Calculated properties

SevenNet-0 (machine-learned potential) predicts that InNi2Zn [P4/mmm] has a volume of the unit cell (Z = 1) of 55.54 Å³ and a volume per atom of 13.89 Å³.
GGA-PBE gives L12 AuAg3 a conventional cell volume of 71.17 Å³ and a number of formula units Z of 1.
r²SCAN+rVV10 gives Bi2Yb2Li5As [I4mm] a cell volume of 417.0 Å³ and a number of formula units Z of 2.
N12 predicts that rhombohedral TiBaO3 has a unit cell volume (hexagonal axes) of 191.4 Å³ and a number of atoms in the cell of 15.